Simulation summary

Within AM05, Sr2SSe in R-3m is found to have a total energy with respect to the P4/mmm structure of -8.31 meV atom⁻¹.